Calculated properties

Bi₂Cr₃O₈ in P6₃mc by r2SCAN+U => net magnetic moment 8.00 μB per formula unit